A free-standing 2D crystal of Sb2SSe2 (bilayer, 0° twist, Se atop S) was studied in HSE06+D3, where its computed smallest direct gap equals 0.717 eV and its binding energy of the two layers equals 0.232 J/m².
CuNa2RbO2 (I4mm) (with the lattice vectors of KNa2CuO2) was studied in LDA+U, where its computed smallest direct gap equals 2.330 eV.
Bi2Sc2Sb2S9 (Cm) was studied in r²SCAN+rVV10, where its computed smallest direct gap equals 1.308 eV.
Within evGW0@r²SCAN, Cd2YAsO6 (R3) is found to have a computed smallest direct gap of 3.870 eV.
Within LAK, ZnTa2O6 (C2) (+2.4% biaxial strain in the (001) plane) is found to have a computed smallest direct gap of 4.532 eV. When unstrained ZnTa2O6 (Pbcn) is measured, the band gap is 4.36 eV.
Within DD-r²SCANH, BiLaZn2O6 (R-3) (+5.4% [11-20]/[1-100] shear strain) is found to have a computed smallest direct gap of 4.118 eV.
Within rVV10, AlTlZnS4 (I-4) is found to have a computed smallest direct gap of 1.364 eV.
Ag2Sr2AsPO8 (Amm2) (uniaxial ε_[010] = +2%, ε⊥ = 0) was studied in HSE06, where its computed smallest direct gap equals 4.180 eV.
Zn3Cd2Se3TeS (Cm) was studied in ωB97X, where its computed smallest direct gap equals 5.898 eV.
Within HSE06, Al5InAs3Sb3 (P3m1) ((11-20) biaxial strain, ε = -1.5%) is found to have a computed smallest direct gap of 1.036 eV, an energy relative to the unstrained cell of 4.956 meV/atom and a mean in-plane stress, positive in tension of -1.980 GPa.
Within GW (G0W0 from r²SCAN), In2AlGaAs2Sb2 (Pm) (+1.5% biaxial strain in the (001) plane) is found to have a computed smallest direct gap of 0.477 eV.
AlB3N4 (P-43m) (under 8 GPa pressure) was studied in r2SCAN, where its computed smallest direct gap equals 4.171 eV.
orthorhombic SiS2 was studied in HSE06+D3, where its computed smallest direct gap equals 4.503 eV and its median energy of the optical transitions equals 8.827 eV.
Ca4Hf3O10 (I4/mmm) was studied in MGGAC, where its computed smallest direct gap equals 4.710 eV.
Within HSE06, ordered Zn0.8Hg0.2Te (R3m) (with the lattice vectors of Cd4HgTe5) is found to have a computed smallest direct gap of 0.722 eV.
Within HSE06, MgSnPb2Se4 (Pm) is found to have a computed smallest direct gap of 1.891 eV.
Within DD-RSH-CAM, LiKO (Cmce) (+2.25% [100]/[010] shear strain) is found to have a computed smallest direct gap of 6.237 eV.
PbSe2 (I4/mcm) was studied in HSE06, where its computed smallest direct gap equals 0.761 eV.
Within HSE06, ZnN6 (C2) (+1% uniaxial strain along [100]) is found to have a computed smallest direct gap of 5.003 eV.
Sn2Pb2S3Te (Amm2) was studied in rVV10, where its computed smallest direct gap equals 0.682 eV.
C2INO (P-1) (with the lattice vectors of C2BrNO) was studied in r²SCAN+D3(BJ)-ATM, where its computed smallest direct gap equals 1.944 eV.
Ga3AlN3P (Cm) was studied in HSE06, where its computed smallest direct gap equals 0.549 eV.
Within HSE06, BeAg2TiS4 (I-42m) is found to have a computed smallest direct gap of 2.311 eV.
Within HSE06, Lu2Sr3O5Te (P4/mmm) is found to have a computed smallest direct gap of 3.253 eV and a median energy of the optical transitions of 7.698 eV.